DFT results

PaPu2O8 (P1) | r²SCAN | effective mass of electrons 5.50 m0
NaTl2RuCl6 (Fm-3m) | r²SCAN+rVV10 | effective mass of electrons 1.70 m0
Ba6Y2Co4O15 (P2/c) | r²SCAN+U | effective mass of electrons 26.00 m0
CeDyS3 (Pnma) | r²SCAN | effective mass of electrons 0.54 m0
ZnSe (P42/mnm), +0.75% biaxial strain in the (100) plane | LDA | effective mass of electrons 0.10 m0 [lab value: unstrained ZnSe (F-43m): electron mass = 0.16 m_e (zone-centre band edge, estimated for 0 K)]
rhombohedral S | PBEsol+D3 | effective mass of electrons 1.29 m0
Na2P3 (Fmmm) | r²SCAN | effective mass of electrons 0.58 m0
ordered AlSe0.25S0.75 (P1), same cell size and shape as Ga4SeS3 | r²SCAN+D3(BJ) (remark: doubtful) | effective mass of electrons 0.44 m0
LiLa2TaO6 (P21/c) | HSE06 | effective mass of electrons 1.03 m0
Li2VO2F (C2/m) | r²SCAN+U | effective mass of electrons 4.40 m0
ordered MnSe0.5Te0.5 (Cm) | LDA | effective mass of electrons 1.27 m0
K2CoAgH6 (P-3m1) | r²SCAN | effective mass of electrons 0.82 m0
Na2SrSe2 (P-3m1), +2% biaxial strain parallel to (11-20) | PBEsol | effective mass of electrons 0.21 m0
Sb6Se2Te7 (Cm) | r²SCAN+D3(BJ) (remark: doubtful: the gap is so narrow that the bands may be inverted) | effective mass of electrons 0.14 m0
Co4TeO8 (P-1) | r²SCAN+U | effective mass of electrons 3.20 m0
Rb2UI4Br2 (C2/m) | r²SCAN+U | effective mass of electrons 21.00 m0